DFT results

Calculations on a cubic Ti7AlN8(100) slab in Fm-3m with r2SCAN yield a surface energy of 1.5 J/m².
With HSE06, we obtain for a trigonal Ti2NbC3(11-20) slab in P-3m1 (9.2 Å thick layer) (remark: doubtful: it includes the strain energy of another functional's geometry) a surface energy of 3.9 J/m².
With r2SCAN, we obtain for the (010) surface of Cu2GeSeS2 in Imm2 a surface energy of 0.4 J/m².
With r2SCAN, we obtain for a rhombohedral AlScO3(01-15) slab in R3m a surface energy of 1.2 J/m².
With r2SCAN, we obtain for the (110) surface of Zr2Be2Pb in P4/mbm a surface energy of 1.6 J/m².
With r2SCAN, we obtain for an orthorhombic FeCr2P3(101) slab in Pnma a surface energy of 1.4 J/m².
Calculations on a monoclinic V2HfO7(111) slab in C2 with r2SCAN (remark: perhaps lowered by a distortion) yield a surface energy of 0.9 J/m².
With r2SCAN, we obtain for a hexagonal AlTi4C3(0001) slab in P6_3/mmc a surface energy of 2.1 J/m².
With r2SCAN+rVV10, we obtain for the (101) surface of orthorhombic InS in Pnnm a surface energy of 0.5 J/m².
Calculations on a rhombohedral W2Y2O7(10-11) slab in R3m with r2SCAN yield a surface energy of 0.8 J/m².
With r2SCAN, we obtain for a tetragonal SnWTa2(100) slab in P4_2/mmc a surface energy of 2.5 J/m².
With r2SCAN, we obtain for an orthorhombic InNi2La2(100) slab in Pbam (spin polarization neglected) a surface energy of 1.1 J/m².
With r2SCAN, we obtain for a tetragonal MoTaC(110) slab in P4/nmm (top layer MoTaC, then MoTaC) a surface energy of 2.2 J/m².
With r2SCAN, we obtain for a tetragonal AlPt4La2Si3(112) slab in P-4m2 a surface energy of 1.3 J/m².
With r2SCAN, we obtain for an orthorhombic Ca2LiSi3(010) slab in Pnnm (top layer Li, then Ca) a surface energy of 0.5 J/m².
Calculations on a triclinic BiAg6F12(001) slab in P-1 (top layer F, then Ag and F) with r2SCAN yield a surface energy of 0.3 J/m².
Calculations on an orthorhombic Ga2Mo(131) slab in Cmcm with r2SCAN yield a surface energy of 1.8 J/m².
Calculations on an orthorhombic CaCTeO5(111) slab in Pbca (top layer O, then 3 O) with r2SCAN yield a surface energy of 0.5 J/m².
With r2SCAN, we obtain for the (131) surface of WFe5P3 in Amm2 a surface energy of 1.2 J/m².
Calculations on the (123) surface of SrZnF4 in I41/a with r2SCAN (remark: perhaps lowered by a distortion) yield a surface energy of 0.6 J/m².
With r2SCAN, we obtain for a tetragonal Nb5Sb4(100) slab in I4/m (top layer Sb, then Nb) a surface energy of 1.1 J/m².
In experiments on Ti (P63/mmc), the mean surface energy is 1.7 J/m². With r2SCAN, we obtain for an alpha-Ti(20-23) slab a surface energy of 2.1 J/m².
Calculations on the (001) surface of Ca4Ti3O10 in Pbca (ending in O over Ca) with r2SCAN yield a surface energy of 0.9 J/m².
Calculations on an orthorhombic Zr2Mg3O7(311) slab in Cmcm with r2SCAN (remark: perhaps lowered by a distortion) yield a surface energy of 1.1 J/m².
Calculations on a monoclinic C12H16CuN4O4(011) slab in P2_1/c (top layer H, then 4 H (out of CH4), C (out of CH4) and C2H) with r2SCAN+rVV10 yield a surface energy of 0.1 J/m².
With r2SCAN, we obtain for a cubic ordered AlAs0.75P0.25(310) slab in P-43m a surface energy of 1.2 J/m².
Calculations on an orthorhombic GaTb3S2(010) slab in Immm with r2SCAN yield a surface energy of 0.8 J/m².
Calculations on a monoclinic HfSe3(102) slab in P2_1/m with r2SCAN+rVV10 yield a surface energy of 0.3 J/m².
Calculations on the (114) surface of Mg3CdS4 in P-4m2 with r2SCAN+rVV10 yield a surface energy of 0.7 J/m².
With r2SCAN, we obtain for a tetragonal ZnCuS2(110) slab in I-42d a surface energy of 0.6 J/m².
Calculations on a monoclinic CuRhSm2(20-1) slab in P2_1/m with r2SCAN yield a surface energy of 1.0 J/m².
Calculations on the (100) surface of AgSbS in Pnma with r2SCAN+rVV10 yield a surface energy of 0.4 J/m².